Calculated properties

Eu2Pb in Pnma by DFT (r2SCAN) -> per-atom electron population of the occupied Eu(5d) states 1.4, band center ε_5d − EF of occupied Eu states -2.00 eV, per-atom electron population of the occupied Eu(4f) states 6.9, band center ε_4f − EF of occupied Eu states -0.40 eV, per-atom electron population of the occupied Pb(6s) states 1.4, band center ε_6s − EF of occupied Pb states -8.42 eV
Ba2SrHf2O7 in I4/mmm by hybrid DFT (HSE06) -> computed minimum direct band gap 5.32 eV, computed Eg^SOC 5.17 eV, computed lowest direct energy gap with spin–orbit effects 5.27 eV
V2TiMoS8 in Pmm2 by rVV10 -> formation enthalpy -1.03 eV per atom
Rb2CrF8 in C2/m by r2SCAN shifted to the HSE06 gap -> energy at which direct absorption first reaches 10 per micrometre 4.44 eV, direct absorption coefficient at 589 nm 0.00 per μm
FrCeAgTe3 in P2_1/m by r2SCAN+rVV10 -> atomic volume 38.5 Å³ per atom
B34O9S28 in P3 by hybrid DFT (HSE06) -> computed E_gap 3.57 eV
LaNiBi in F-43m by DFT-PBEsol -> lowest zone-center optical phonon frequency (negative if imaginary) 119.4 1/cm, Δn (ne − no) 0.000
CsAgCl4 in C2/c by r2SCAN+rVV10 -> CBM effective mass 2.60 m_e